HSEsol gives cubic Ba4NaSb3O12 [Im-3m] a cell volume V (40 atoms) of 553.2 Å³ and a volume per atom of 13.83 Å³. HSE06 predicts that tetragonal ZnInZr2 [P4/mmm] has a cell volume V of 80.51 Å³, a number of formula units Z of 1 and a volume per atom of 20.13 Å³. r2SCAN gives La15LuSi24O72 [P1] a cell volume V (Z = 1) of 1609 Å³. LDA predicts that zinc-blende ZnTe has a cell volume V of 215.8 Å³ and a number of formula units Z of 4. r2SCAN predicts that orthorhombic tin monosulfide [Pnma] has a cell volume V (Z = 4) of 205.0 Å³. r2SCAN predicts that tetragonal CrMn7Co8S16 [P-4] has a cell volume V (32 atoms) of 618.9 Å³ and a volume per atom of 19.34 Å³. rev-vdW-DF2 gives monoclinic Mo4SOSe3Te3 [Pm] a cell volume V (12 atoms) of 255.5 Å³ and a volume per atom of 21.29 Å³. PBEsol gives tetragonal Sr2AsVO6 [P4/mmm] a cell volume V (10 atoms) of 116.0 Å³ and a volume per atom of 11.60 Å³. r2SCAN+rVV10 gives nickeline (NiAs) [P63/mmc] a cell volume V of 55.68 Å³, a number of formula units Z of 2 and a volume per atom of 13.92 Å³. r2SCAN predicts that tetragonal Al4Zn5Mo3 [I4/mmm] has a cell volume V (Z = 2) of 344.4 Å³. r2SCAN predicts that tetragonal TiScN2 [P4/mmm] has a cell volume V of 41.32 Å³, a number of formula units Z of 1 and a volume per atom of 10.33 Å³. r2SCAN predicts that monoclinic Hf2PdO5 [P21/c] has a cell volume V of 371.5 Å³ and a number of atoms in the cell of 32.